First-principles data

With Hartree-Fock+SOC, we obtain for MgTe [F$\bar{4}$3m] a volume of the conventional unit cell (Z = 4) of 284.8 Å³. With PET-MAD-S 1.6 (machine-learned potential), we obtain for LaCuGa$_2$Al$_4$ [P4/mmm] a volume of the unit cell (8 atoms) of 146.8 Å³. With r2SCAN+rVV10, we obtain for CsNO$_2$ [Cm] a cell volume V of 179.3 Å³, a number of formula units Z of 2 and a volume per atom of 22.41 Å³. With DFT-r2SCAN, we obtain for AuSn5P4 [I4/mmm] a cell volume (20 atoms) of 435.2 Å³. With HSE06+D3(BJ), we obtain for C$_{12}$F$_8$N$_4$O$_2$ [C2/m] a unit cell volume of 639.6 Å³, a number of atoms in the cell of 52 and a volume per atom of 12.30 Å³. With DFT-r2SCAN, we obtain for ZrTaMo$_2$ [Fm$\bar{3}$m] a unit-cell volume of 280.2 Å³, a number of formula units Z of 4 and a volume per atom of 17.51 Å³. With DFT-r2SCAN, we obtain for Pt$_2$AuGa$_2$ [P4/mbm] a cell volume V of 157.1 Å³ and a number of formula units Z of 2. With PET-OMat-S (machine-learned potential), we obtain for CuAu-type IrNb a unit cell volume of 32.39 Å³ and a number of formula units Z of 1. Calculations on Rb$_3$Cu$_2$PdCl$_9$ [P$\bar{3}$m1] with DFT-r2SCAN yield a conventional cell volume of 349.8 Å³ and a number of formula units Z of 1. Calculations on PdSiSe [Pca2$_1$] with r2SCAN+rVV10 yield a unit cell volume (12 atoms) of 212.4 Å³. With DFT-HSE06, we obtain for Ca$_3$CdO [Pm$\bar{3}$m] a volume of the unit cell of 117.7 Å³, a number of atoms in the cell of 5 and a volume per atom of 23.55 Å³. With DFT-r2SCAN, we obtain for K$_2$TlGaSn$_4$ [Cc] a cell volume V of 997.1 Å³ and a number of atoms in the cell of 32. Calculations on K$_2$CaZnF$_6$ [Fm$\bar{3}$m] with PBEsol+D3 yield a unit cell volume (Z = 4) of 598.6 Å³ and a volume per atom of 14.96 Å³. Calculations on TeO$_2$F$_2$ [P4/mmm] with rVV10 yield a conventional cell volume (Z = 1) of 94.25 Å³. With DFT-PBEsol, we obtain for TaPd$_{12}$ [Im$\bar{3}$] a unit cell volume of 396.7 Å³ and a number of atoms in the cell of 26. With DFT-HSE06, we obtain for HfZr$_2$Au [P4/mmm] a unit cell volume (Z = 1) of 85.68 Å³. Calculations on BaLaNd$_3$Au$_4$ [Pmmn] with DFT-r2SCAN yield a unit cell volume of 549.0 Å³ and a number of atoms in the cell of 18. With r2SCAN+rVV10, we obtain for Cs$_2$CdS$_2$ [Ibam] a volume of the unit cell (20 atoms) of 685.2 Å³. Calculations on Ce$_2$NiGa$_{12}$ [P4/nbm] with DFT-r2SCAN yield a volume of the conventional unit cell of 557.1 Å³ and a number of formula units Z of 2. With PET-OMat-S (machine-learned potential), we obtain for Rb2CaMgBi2 [P-4m2] a volume of the conventional unit cell of 242.2 Å³ and a number of formula units Z of 1. Calculations on Sr$_2$(SO$_4$)F$_2$ [C2/c] with DFT-r2SCAN yield a volume of the unit cell of 498.6 Å³ and a number of formula units Z of 4. With r2SCAN+rVV10, we obtain for Mn$_2$SSe$_2$ [R$\bar{3}$m] a unit cell volume (hexagonal axes) of 295.4 Å³, a number of formula units Z of 3 and a volume per atom of 19.70 Å³. Calculations on ordered HgS$_{0.5}$Te$_{0.25}$Se$_{0.25}$ [P$\bar{4}$m2] with DFT-PBEsol yield a unit cell volume of 456.6 Å³ and a number of atoms in the cell of 16. With DFT-PBEsol, we obtain for CuNiO$_2$ [R$\bar{3}$m] a conventional cell volume (hexagonal axes) of 121.8 Å³, a number of formula units Z of 3 and a volume per atom of 10.15 Å³. Calculations on Ag$_2$GaSn [P4/mmm] with SCAN+rVV10 yield a volume of the unit cell of 75.91 Å³, a number of atoms in the cell of 4 and a volume per atom of 18.98 Å³. With r2SCAN+rVV10, we obtain for RbMnUTe5 [Pmma] a conventional cell volume of 518.7 Å³, a number of formula units Z of 2 and a volume per atom of 32.42 Å³. Calculations on Sc2GaTe [Cmcm] with DFT-r2SCAN yield a unit-cell volume (Z = 4) of 361.6 Å³ and a volume per atom of 22.60 Å³. With r2SCAN+rVV10, we obtain for Li$_7$SbTe$_2$ [Cmcm] a unit cell volume (40 atoms) of 824.4 Å³. Calculations on Ba$_5$As$_2$O$_2$ [Fmmm] with r2SCAN+rVV10 yield a unit cell volume of 2300 Å³ and a number of atoms in the cell of 72. With r2SCAN+rVV10, we obtain for KNb$_2$Se$_4$ [Pmm2] a volume of the unit cell of 353.9 Å³ and a number of atoms in the cell of 14. Calculations on Li$_2$CdSnGa$_2$ [R3m] with MACE-MPA-0 (machine-learned potential) yield a volume of the unit cell (hexagonal axes) of 388.8 Å³ and a number of formula units Z of 3. Calculations on CrB-type YSi [Cmcm] with revTPSS yield a cell volume V (8 atoms) of 170.6 Å³ and a volume per atom of 21.33 Å³.